First-principles data

Sc5AsSe4 (space group Immm), As 3d core level, reference: arsenic, in space group 166 by r²SCAN -> binding energy E_B (E_F = 0) 40.62 eV, core-level ΔE_b -1.08 eV, core-level shift excluding final-state screening -1.18 eV, BE shift due to core-hole screening 0.10 eV